Simulation summary

- Hf$_{4}$Al$_{3}$ (P6/mmm): r²SCAN+rVV10 magnetic moment 0.00 μB per formula unit
- TiTeO$_{4}$ (Pna2$_{1}$): r2SCAN total spin moment 0.00 μB per formula unit